Computed values

PdGe (P63/mmc) by r²SCAN => unit cell volume 67.36 Å³, number of atoms in the cell 4, volume per atom 16.84 Å³
Ir₂PdTa₃ (P4/mmm) by HSE => unit cell volume (Z = 1) 95.10 Å³
MgCdSe2 (R-3m) by GGA-PBE => unit cell volume (hexagonal axes) 273.3 Å³, number of formula units Z 3
ZrZn₂O₄ (Fd3̄m) by GGA-PBEsol => unit cell volume (Z = 8) 654.0 Å³
AlHfIr₂ (I4/mmm) by r²SCAN => unit cell volume 124.4 Å³, number of formula units Z 2, volume per atom 15.55 Å³
Zn₃HgS₃Te (Cm) by r²SCAN => unit cell volume (16 atoms) 369.9 Å³, volume per atom 23.12 Å³
NbTaMnO₆ (P4₂nm) by PET-OMat-S (machine-learned potential) => unit cell volume (18 atoms) 221.4 Å³
La₂O₃ (Pnma) by r²SCAN => unit cell volume (Z = 4) 316.9 Å³, volume per atom 15.84 Å³